First-principles data

At the r2SCAN meta-GGA level, Hf2Ni2GaSb (I-42d, no. 122) shows a distance to the convex hull of 0.0 meV/atom, a cohesive energy of 5.29 eV/atom, a density of 10.43 g/cm³ and an E_form (SOC) of -0.723 eV/atom.

At the r2SCAN meta-GGA level, Rb2Nb3O5Cl7 (C2/c, no. 15) shows an elastic constant C44 of 22.7 GPa, an elastic constant C55 of 12.7 GPa, an elastic constant C66 of 12.4 GPa, an elastic constant C15 of 2.1 GPa, an elastic constant C25 of -13.0 GPa and an elastic constant C35 of -17.0 GPa.

At the r²SCAN+rVV10 level, Cs2CoSe2 (Ibam) (remark: without LO-TO splitting) shows a highest-frequency Γ mode without LO–TO splitting of 233 cm⁻¹.

At the r²SCAN+rVV10 level, Cs2PoS2 (Cmc21, no. 36) shows a shortest Po–S distance of 2.56 Å and a shortest Cs–S distance of 3.47 Å.

At the r²SCAN+U+rVV10 level, Fe2SnCl8 (C2/m, no. 12) shows an electron occupation of the 3d subshell per iron atom of 5.9, an occupied Fe 3d band center relative to the valence band maximum of -5.85 eV, an electron occupation of the 5s subshell per tin atom of 1.9, an occupied Sn 5s band center relative to the valence band maximum of -4.41 eV, an electron occupation of the 5p subshell per tin atom of 1.3 and an electron occupation of the 3p subshell per chlorine atom of 5.5.

At the r²SCAN+rVV10 level, Ba2CaNpS6 (P21/c, no. 14) shows a mh* (∥ b) of 4.7 mₑ, a hole effective mass at 7 degrees from the crystallographic c direction of 8.1 mₑ and a hole effective mass mh* at 7° from the (100) normal of 24 mₑ.

At the r2SCAN meta-GGA level, AlAsO4·H2O (P-1, no. 2) shows a ΔEf of -1.81 eV/atom.

According to DFT (PBEsol), BaSr (Fd-3m, no. 227) (remark: doubtful: two programs disagree under PBEsol) has a ρ(300 K) of 82.2 μΩ-cm.

At the r²SCAN+U+rVV10 level, KLiWBr6 (P-31c) shows an average volume of potassium atoms by Bader partitioning of 21.8 Å3, an average volume of lithium atoms by Bader partitioning of 3.8 Å3, an average volume of tungsten atoms by Bader partitioning of 14.4 Å3 and an average volume of bromine atoms by Bader partitioning of 39.3 Å3.

At the r2SCAN meta-GGA level, L12 hafnium trialuminide (Pm-3m, no. 221) shows a plasma frequency ωp of 7.3 eV, a root-mean-square Fermi velocity of 0.94 ×10⁶ m/s, a DOS at EF summed over both spin channels of 0.39 per eV per atom, a λe-ph of 0.38, an electron–phonon transport coupling constant λtr of 0.41 and a phonon energy ħω where cumulative λtr(ω) reaches λtr/2 of 25 meV.

At the r²SCAN+rVV10 level, non-crystalline B–C–N (57 at.% B, 25 at.% C and 18 at.% N, mass density 1.877 g cm⁻³) (remark: a learned potential made the glass) shows a minimum thermal conductivity κ_min at room temperature from the Cahill model of 1.6 W/(m·K), a high-temperature limit of the Cahill-Pohl minimum thermal conductivity of 2.6 W/(m·K), a longitudinal sound velocity of 10.2 km/s and a transverse sound velocity of 5.81 km/s.

At the HSE06 hybrid DFT level, BaCaSnBiO6 (F-43m, no. 216) (same cell size and shape as BaSrSnBiO6) shows a DOS within ~0.2 eV of EF of 0.095 states/eV per atom.

According to r²SCAN+rVV10, copper chromium selenophosphate (C2, no. 5) has a theoretical Eg (monolayer) of 0.96 eV and a theoretical monolayer minimum same-spin direct bandgap of 0.96 eV.

At the r²SCAN+rVV10 shifted to the HSE06 gap level, K2NaPmBr6 (P21/c, no. 14) (remark: 4f levels left out) shows a photon energy at which the direct absorption coefficient reaches 1 μm⁻¹ of 5.62 eV, a theoretical onset–gap separation (E_onset − E_gap) of 0.05 eV, a photon energy at which the direct absorption coefficient reaches 10 μm⁻¹ of 5.71 eV, a direct optical absorption coefficient α at λ = 589 nm of 0.00 per μm and an ideal PCE at 0.5 μm absorber thickness (direct transitions only) of 0.0 %.

According to r²SCAN+rVV10, C28H28N2O8 (P-1, no. 2) has a distance to the convex hull of 196 meV/atom, a cohesive energy of 5.02 eV/atom and a density of 1.41 g/cm³.

According to r²SCAN+rVV10, SnH2F4 (Cc, no. 9) has an electron occupation of the 2p subshell per fluorine atom of 5.6 and an occupied F 2p band center relative to the valence band maximum of -3.91 eV.

At the HSE06 hybrid DFT level, Cs2InCrI6 (Fm-3m, no. 225) (remark: not the ground state) shows a density of 4.489 g/cm³, a mean distance to the closest neighbouring atom of 3.119 Å, a lattice constant a of 12.09 Å and a mean first-shell distance ⟨R⟩ for the I site of 2.764 Å.

According to r2SCAN meta-GGA, LiCeSi2 (Pnma) has a slope of ln(magnetic moment) vs. ln(volume) of 0.78 and a bulk modulus of 57.2 GPa.

At the r2SCAN meta-GGA level, Ca2FeAlAsO3 (P4/nmm, no. 129) shows a net magnetization of 0.00 μB per atom.

At the r2SCAN meta-GGA level, Ta4Mo3Mn (P4/mmm, no. 123) shows an imaginary part of the dielectric constant due to interband transitions at 0.5 eV of 72, an imaginary part of the dielectric constant due to interband transitions at 0.75 eV of 35, an imaginary part of the dielectric constant due to interband transitions at 1 eV of 40, an imaginary part of the dielectric constant due to interband transitions at 1.25 eV of 30, an imaginary part of the dielectric constant due to interband transitions at 1.5 eV of 23 and an imaginary part of the dielectric constant due to interband transitions at 2 eV of 19.

According to r2SCAN meta-GGA, MoCrMn4 (F-43m, no. 216) has a Weiss constant θ of -1580 K.

According to r2SCAN meta-GGA, LiAl(CN2)2 (Pbcn, no. 60) has a single-axis rms displacement u_rms (Li, 298 K) of 0.130 Å, a single-axis rms displacement u_rms (Al, 298 K) of 0.071 Å, a single-axis rms displacement u_rms (C, 298 K) of 0.077 Å and a single-axis rms displacement u_rms (N, 298 K) of 0.088 Å.

At the r²SCAN+rVV10 level, non-crystalline Ge–Te–Se–S (30 at.% Ge, 26 at.% Te, 20 at.% Se and 24 at.% S) (remark: a learned potential made the glass; this method failed its lab check; its conductivities tend to be low) shows a harmonic (Allen-Feldman) thermal conductivity at 100 K of 0.127 W/(m·K), a harmonic (Allen-Feldman) thermal conductivity at 150 K of 0.135 W/(m·K), a harmonic (Allen-Feldman) thermal conductivity at 200 K of 0.138 W/(m·K), a harmonic (Allen-Feldman) thermal conductivity at 250 K of 0.140 W/(m·K), a harmonic (Allen-Feldman) thermal conductivity at 400 K of 0.143 W/(m·K) and a harmonic (Allen-Feldman) thermal conductivity at 500 K of 0.143 W/(m·K).

According to r²SCAN with spin–orbit coupling, hole transport in BaMgZn2F8 (P-1, no. 2) has a largest ratio of power factor to scattering time at room temperature of 18 ×10¹⁰ W/(m K² s), a largest ratio of power factor to scattering time at 600 K of 29 ×10¹⁰ W/(m K² s) and a largest ratio of power factor to scattering time at 900 K of 31 ×10¹⁰ W/(m K² s).

At the r²SCAN, harmonic level, Y7In3N2 (Cmmm, no. 65) shows a r²SCAN maximum phonon frequency ω_max of 499 cm⁻¹, a lowest cell-doubling phonon frequency (r2SCAN, negative if imaginary) of 28 cm⁻¹, a r2SCAN ratio of the top to the bottom of the first phonon gap (1 if gapless) of 1.3 and a r2SCAN harmonic volumetric specific heat at 298 K of 1.656 MJ/(m³·K).

According to r²SCAN+rVV10, P21/m Pt6Si5 (001) covered by P63/mmc Nb2AlC (0001) has a work of separation per unit area of 4.94 J/m2, a minimum atom–atom distance between film and substrate of 2.50 Å and a contact potential Vc of -0.171 eV.

At the r2SCAN meta-GGA level, Li2PbGeS4 (I-42m, no. 121) shows an electron effective mass for density of states calculations of 3.0 mₑ, an electron effective density of states (Nc) at room temperature of 1.3e+20 cm⁻³, an energy difference between the first and second conduction bands of 0.28 eV, a hole mass of 0.63 mₑ, a mdh* of 2.9 mₑ and a Nv at room temperature of 1.2e+20 cm⁻³.

At the DFT (PBEsol) level, Mg4S2SeTe (I-42m, no. 121) shows an elastic stiffness coefficient c33 of 56.34 GPa, an elastic stiffness coefficient c44 of 21.95 GPa, a polycrystalline Poisson's ratio ν (Hill average) of 0.358, a longitudinal sound speed in the polycrystalline material of 4.824 km/s, a shear sound speed (polycrystalline) of 2.265 km/s and a Debye temperature derived from elastic moduli of 256.8 K.

According to r²SCAN+rVV10 with HSE06 band edges, a film of Pnma TlAgTe (100) on R-3c alumina (01-12) has a barrier height for holes going from the film to the substrate of 3.19 eV and a barrier height for electrons going from the substrate to the film of -4.13 eV.

According to DFT (PBEsol), Sb7O5F11 (C2) (at 2.5 GPa) (remark: doubtful) has an electron effective mass m* of 0.90 mₑ.

According to a photodiode's simulation (drift-diffusion, with HSE06's gap and AMSET on r²SCAN's bands), NaBaTeF (P4/nmm, no. 129) has a photodiode f_3dB of 0.46 GHz, a bandwidth-efficiency product (BEP) of 0.44 GHz, a photodiode saturation current density of 63.1 A/cm² and a quantum efficiency under 355 nm illumination of 94 %.

At the PET-OMat-S (machine-learned potential) level, La2AlGaO6 (R-3) shows a lowest zone-center optical phonon frequency (negative if imaginary) of 72.04 cm⁻¹.